Computed values

r2SCAN+U gives layered LiCoO2 [R-3m] a four-phonon scattering fraction for heat-carrying modes at 300 K from the Boltzmann transport equation with r2SCAN+U of 15 %, a lattice thermal conductivity along the most conductive direction at 300 K (BTE, r2SCAN+U) of 41.13 W/(m·K), a MFP above which phonons contribute half of κ_L at 300 K from the Boltzmann transport equation with r²SCAN+U of 29.4 nm, an average lattice thermal conductivity of the isotopically pure crystal at 300 K (BTE, r2SCAN+U) of 30.66 W/(m·K) and a r2SCAN+U isotope effect P = κ_pure/κ_nat − 1 on the lattice thermal conductivity at 300 K of 1.4 %.